First-principles data

formula	symmetry	theory	calculated band gap [eV]
(C<sub>6</sub>H<sub>6</sub>O<sub>2</sub>)(C<sub>10</sub>H<sub>2</sub>N<sub>4</sub>)	P-1	HSE06 hybrid DFT	1.5